r2SCAN+D3(BJ) run on rhombohedral BeLiP (R-3m) finished: volume of the conventional unit cell (hexagonal axes, 18 atoms) = 236.1 Å³